compound  symmetry  system  expt.  functional  remark  result
orthorhombic CsErCdTe3  Cmcm  -  -  r²SCAN  -  VBM shift per unit temperature at room temperature excluding lattice expansion 0.16 meV/K; ZPR_v at fixed lattice constants 35 meV; VB edge energy shift ΔE_v at room temperature excluding lattice expansion 73 meV
cubic TiNi4Rh  F-43m  -  -  r²SCAN  -  Ti magnetic moment -0.32 Bohr magnetons; Ni magnetic moment 0.51 Bohr magnetons; Rh magnetic moment 0.52 Bohr magnetons
pyrite-type magnesium ditelluride  -  -  -  r²SCAN+rVV10  -  maximum acousto-optic figure of merit M_2 for longitudinal waves 59.21 10⁻¹⁵ s³/kg; highest value of the Brillouin figure n⁷p²/(ρv) 840.3 10⁻⁹ m² s/kg; orientation-averaged dn/dp 28.04 10⁻³ per GPa; highest photoelastic stress coefficient 26.1 per TPa
orthorhombic TiVMo14  Cmmm  -  -  r²SCAN  -  bare plasma frequency ω_pl 6.90 eV; v_F,rms 7.48 ×10⁵ m/s; product of electrical resistivity ρ and carrier mean free path λ 8.34 ×10⁻¹⁶ Ω m²; lowest free-carrier plasma energy 6.47 eV; largest principal value of ω_p 7.14 eV; ρλ product along the best axis 7.82 ×10⁻¹⁶ Ω m²
tetragonal PtPdSi4  P4/mmm  at a pressure of 5 GPa  -  MACE-MPA-0 (machine-learned potential)  -  lowest zone-center optical phonon frequency (negative if imaginary) 17.25 cm⁻¹
cubic LaRhTe  F-43m  -  -  r²SCAN+rVV10  -  average frequency weighted by the La partial VDOS 123 cm⁻¹; average frequency weighted by the Rh partial VDOS 80 cm⁻¹; average frequency weighted by the Te partial VDOS 115 cm⁻¹
rhombohedral Ga7P2As5  R3m  -  -  GGA-PBEsol  -  volume 21.9 Å3/atom
cubic germanium monosulfide  Fm-3m  -  GeS (alpha-SnS type, Pnma): bulk modulus 40.7 GPa; GeS (amorphous): density 3.31 g/cm³ (freshly precipitated powder)  r²SCAN  -  G-modulus 54.0 GPa; Young's modulus of elasticity 128 GPa; Poisson's ratio (μ) 0.19; theoretical density 4.43 g/cm³; incompressibility K 68.1 GPa; universal anisotropy index (5G_V/G_R + K_V/K_R − 6) 0.86
LaRhGe  P21/c  -  -  r²SCAN  metallic, and in good metals electrons carry most of the heat  K/μ 3.32; longitudinal speed of sound 3.75 km/s; shear-wave speed c_s 1.74 km/s; Debye sound velocity v_D 1.96 km/s; Debye temperature T_D 209 K; minimum lattice thermal conductivity κ_min 0.51 W/mK
tetragonal Fe5B2As  I4/mcm  -  -  r²SCAN  -  As 4p PDOS per atom integrated over occupied states 3.9; normalized first moment of the occupied As 4p projected density of states about E_F -5.54 eV
orthorhombic Pd8Bi2Sb  Immm  -  -  r²SCAN  -  resistivity–mean free path product along the worst axis 21.2 ×10⁻¹⁶ Ω m²
MgIn2Sn  P4/mmm  -  -  r²SCAN  -  formation enthalpy -0.02 eV/atom